{"formula": "SnSi3", "sg": "P3m1", "case": "Sb substituting for Si (site 3 of 9), 1 in 27", "xc": "r2SCAN meta-GGA", "near-Fermi-level density of states (DOS, window half-width ≈ 0.4 eV) [states/eV per atom]": 0.175}
{"formula": "La3IrPt2", "sg": "C2/m", "xc": "r2SCAN meta-GGA", "average net Bader charge per La atom [e]": 1.45, "average net Bader charge per Ir atom [e]": -1.51, "average net Bader charge per Pt atom [e]": -1.43}